SiGe5C2 (P3m1) / vdW-DF / conventional cell volume: 302.2 Å³ / number of formula units Z: 2
Sr₂Ir₂GaGe (No. 99) / optB88-vdW / conventional cell volume: 141.5 Å³ / number of formula units Z: 1
Nb₂S₅ (No. 59) / r2SCAN+rVV10 / conventional cell volume: 387.7 Å³ / number of atoms in the cell: 14
AgIn₂F₇ (No. 166) / r2SCAN meta-GGA / conventional cell volume (hexagonal axes): 400.0 Å³ / number of atoms in the cell: 30
InLiSe (No. 123) / DFT (PBE) / conventional cell volume: 78.09 Å³ / number of atoms in the cell: 3
Mn₂SnS₄ (No. 10) / r2SCAN meta-GGA / conventional cell volume: 143.0 Å³ / number of atoms in the cell: 7 / volume per atom: 20.43 Å³
Ge₈SSe₇ (No. 6) / rev-vdW-DF2 / conventional cell volume: 370.2 Å³ / number of formula units Z: 1
SnSi7 (I-42m) / r2SCAN+rVV10 / conventional cell volume (16 atoms): 344.9 Å³
ZrHgTe₂ (No. 166) / r2SCAN meta-GGA / conventional cell volume (hexagonal axes, 12 atoms): 395.3 Å³
ZnZrCl₆ (No. 163) / r2SCAN+rVV10 / conventional cell volume: 397.0 Å³ / number of atoms in the cell: 16
CaSO (No. 44) / LAK / conventional cell volume (6 atoms): 111.3 Å³ / volume per atom: 18.55 Å³
ordered Sn₀.₂₅Si₀.₇₅O₂ (No. 115) / rigid-ion Morse (force field) / conventional cell volume: 235.2 Å³ / number of atoms in the cell: 12